At the r²SCAN with spin–orbit coupling level, SnW2O8 (P2/c) shows a SOC-induced valence-band spin splitting of 0.00 meV, a coefficient α of the SOC-induced valence-band spin splitting of 0.00 eV Å, a conduction-band spin splitting Δ_c of 0.00 meV and a conduction-band spin-splitting coefficient α of 0.00 eV Å.
According to r²SCAN with spin–orbit coupling, BaCuSe2TeY (Cmcm) has a SOC-induced valence-band spin splitting of 0.00 meV, a coefficient α of the SOC-induced valence-band spin splitting of 0.00 eV Å, a conduction-band spin splitting Δ_c of 0.00 meV and a conduction-band spin-splitting coefficient α of 0.00 eV Å.